PET-OMat-S (machine-learned potential) run on CuHf (Pm-3m, #221) finished: volume of the conventional unit cell (Z = 1) = 33.81 Å³
r²SCANh run on LuBi15O24 (P1, #1) finished: volume of the conventional unit cell (40 atoms) = 697.6 Å³, volume per atom = 17.44 Å³
CHGNet 0.3.0 (machine-learned potential) run on LaAlLu2O6 (Amm2) finished: volume of the conventional unit cell = 258.3 Å³, number of atoms in the cell = 20, volume per atom = 12.91 Å³
r²SCAN+D4 run on molybdenum dibromide dioxide (MoO2Br2) (Cc, #9) finished: volume of the conventional unit cell (Z = 4) = 454.0 Å³
HSE06 run on Sr3CaAl4O10 (P1, #1) finished: volume of the conventional unit cell = 221.6 Å³, number of formula units Z = 1
r2SCAN run on Mg6ZnO7 (Immm, #71) finished: volume of the conventional unit cell = 260.7 Å³, number of formula units Z = 2
PBE run on Pt4Zn3Sn3 (P2/m, #10) finished: volume of the conventional unit cell = 189.6 Å³, number of formula units Z = 1
PBE run on SnPb2S3 (Immm, #71) finished: volume of the conventional unit cell = 318.6 Å³, number of atoms in the cell = 12
r2SCAN run on Au2Ga2Se3Te (C2, #5) finished: volume of the conventional unit cell = 414.1 Å³, number of formula units Z = 2, volume per atom = 25.88 Å³
PET-MAD-S 1.6 (machine-learned potential) run on β-tin nitride finished: volume of the conventional unit cell = 234.5 Å³, number of formula units Z = 2
PBE0 run on lithium tetrachloroaluminate (LiAlCl4) (P21/c, #14) finished: volume of the conventional unit cell = 714.7 Å³, number of atoms in the cell = 24
r2SCAN run on TiCrP (P-62m) finished: volume of the conventional unit cell = 113.9 Å³, number of atoms in the cell = 9, volume per atom = 12.66 Å³
LDA run on GeSb2Se2Te2 (R3m) finished: volume of the conventional unit cell (hexagonal axes) = 566.7 Å³, number of atoms in the cell = 21
r2SCAN run on Mg29Zn8Sc2O40 (Pmm2, #25) finished: volume of the conventional unit cell (79 atoms) = 756.8 Å³
SCAN+rVV10 run on BaSrCu2Ga2 (P-3m1, #164) finished: volume of the conventional unit cell = 148.3 Å³, number of formula units Z = 1
r2SCAN run on CaCd3C4O12 (P-1) finished: volume of the conventional unit cell = 241.4 Å³, number of atoms in the cell = 20
MACE-MPA-0 (machine-learned potential) run on Mn2NiMg3 (P4/mmm, #123) finished: volume of the conventional unit cell (Z = 1) = 97.58 Å³
SOGGA11 run on MgTiZn (P4/nmm, #129) finished: volume of the conventional unit cell (Z = 2) = 113.4 Å³
PET-MAD-S 1.6 (machine-learned potential) run on BaAgAs (P63/mmc, #194) finished: volume of the conventional unit cell = 166.7 Å³, number of atoms in the cell = 6
PBEsol run on Hf5TaSiC3 (P3m1) finished: volume of the conventional unit cell = 156.0 Å³, number of formula units Z = 1, volume per atom = 15.60 Å³
SCAN run on SrBa3S4 (P4/mmm) finished: volume of the conventional unit cell = 253.8 Å³, number of atoms in the cell = 8
PBEsol+D3(BJ) run on CsAgBr2 (R-3m, #166) finished: volume of the conventional unit cell (hexagonal axes, 12 atoms) = 364.0 Å³, volume per atom = 30.34 Å³
PBE run on PZT 50/50 (Pb2ZrTiO6) (Amm2, #38) finished: volume of the conventional unit cell = 283.9 Å³, number of atoms in the cell = 20
PBEsol run on Hf3Ta2SbN6 (P3m1) finished: volume of the conventional unit cell (Z = 1) = 142.2 Å³, volume per atom = 11.85 Å³
HSE06 run on Ra4TeSH4 (Cmmm, #65) finished: volume of the conventional unit cell (Z = 2) = 546.9 Å³
PBEsol run on ZrTi3Bi2P2 (P3m1, #156) finished: volume of the conventional unit cell = 152.2 Å³, number of formula units Z = 1
PBEsol run on SrYRu2Si2 (P4mm, #99) finished: volume of the conventional unit cell (6 atoms) = 124.5 Å³
PET-OMAD-S (machine-learned potential) run on AuIn (P-1, #2) finished: volume of the conventional unit cell = 83.77 Å³, number of atoms in the cell = 4
r2SCAN run on rock-salt RbBr (Fm-3m) finished: volume of the conventional unit cell = 332.2 Å³, number of formula units Z = 4
r2SCAN run on Be2TeSe (P-4m2, #115) finished: volume of the conventional unit cell = 79.64 Å³, number of formula units Z = 1
PBEsol run on HfTa2CN2 (Immm, #71) finished: volume of the conventional unit cell = 131.8 Å³, number of formula units Z = 2
r2SCAN run on FrCuGaF6 (Imma) finished: volume of the conventional unit cell = 552.2 Å³, number of atoms in the cell = 36